Calculated properties

| crystal | space group | case | functional | remark | result | experiment |
|---|---|---|---|---|---|---|
| Zr3Fe2Rh | P4/mmm | (101) surface, 12.0 Å film | HSE06 hybrid DFT | - | D(E) averaged from about 0.2 eV below to about 0.2 eV above E_F 0.478 states/eV per atom; spin polarization near E_F 14.20 %; largest local spin magnetic moment μ_spin 3.007 Bohr magnetons | - |
| Co1 Ni2 Zn1 | I4/mmm, tetragonal | - | DFT-LDA | - | D(E) averaged from about 0.2 eV below to about 0.2 eV above E_F 1.275 states/eV per atom; average Fermi velocity 2.030 10⁵ m/s; spin polarization near E_F -69.30 %; largest local spin magnetic moment μ_spin 1.475 Bohr magnetons | - |
| UFe2In | Fm-3m | - | r2SCAN meta-GGA | doubtful | D(E) averaged from about 0.2 eV below to about 0.2 eV above E_F 1.981 states/eV per atom; average Fermi velocity 1.693 10⁵ m/s; spin polarization near E_F -61.10 %; largest local spin magnetic moment μ_spin 2.665 Bohr magnetons | - |
| 1T-MoS2 | P-3m1 | at 1 GPa | HSE06+D3(BJ) | - | D(E) averaged from about 0.2 eV below to about 0.2 eV above E_F 0.278 states/eV per atom; average Fermi velocity 5.496 10⁵ m/s | - |
| Mo3 N4 W1 | P3m1, trigonal | - | r2SCAN meta-GGA | - | D(E) averaged from about 0.2 eV below to about 0.2 eV above E_F 0.662 states/eV per atom | - |
| Cr4 N1 | Cmmm, orthorhombic | at 5 GPa | SCAN | - | D(E) averaged from about 0.2 eV below to about 0.2 eV above E_F 1.081 states/eV per atom | - |
| Co1 Ni1 | R-3m, rhombohedral | at 9 GPa | r2SCAN-L | - | D(E) averaged from about 0.2 eV below to about 0.2 eV above E_F 1.029 states/eV per atom; average Fermi velocity 3.588 10⁵ m/s; spin polarization near E_F -72.30 %; largest local spin magnetic moment μ_spin 1.702 Bohr magnetons | Co1 Ni1 (Fm-3m) at ambient pressure: ordered moment = 1.8 μB (for Co, neutron diffraction) |
| Mg4 Sn3 Zn1 | P4/mmm, tetragonal | (110) surface plane, 9.1 Å film | HSE06 hybrid DFT | doubtful | D(E) averaged from about 0.2 eV below to about 0.2 eV above E_F 0.221 states/eV per atom | - |
| Bi1 Co3 La3 | P63/m, hexagonal | (0001) surface plane, 10.6 Å film | r2SCAN meta-GGA | - | D(E) averaged from about 0.2 eV below to about 0.2 eV above E_F 0.572 states/eV per atom; spin polarization near E_F -7.07 %; largest local spin magnetic moment μ_spin 1.860 Bohr magnetons | - |
| Np2Rh2Sn | P4/mbm | - | r2SCAN meta-GGA | - | D(E) averaged from about 0.2 eV below to about 0.2 eV above E_F 0.905 states/eV per atom; spin polarization near E_F 49.49 %; largest local spin magnetic moment μ_spin 3.321 Bohr magnetons | - |
| Al2 As1 Bi3 Ga2 | P3m1, trigonal | on the lattice of Ga2Al2AsSb3 | r2SCAN+SOC | - | D(E) averaged from about 0.2 eV below to about 0.2 eV above E_F 0.056 states/eV per atom | - |
| Pd4AuIn | C2/m | (100) surface, 4.2 Å film | r2SCAN meta-GGA | - | D(E) averaged from about 0.2 eV below to about 0.2 eV above E_F 0.690 states/eV per atom | - |